Computed values

At the r2SCAN, Reuss's bound at 300 K level, CrFe2As6 [P2/m] shows a r2SCAN-calculated K_Reuss at 300 K of 97.7 GPa.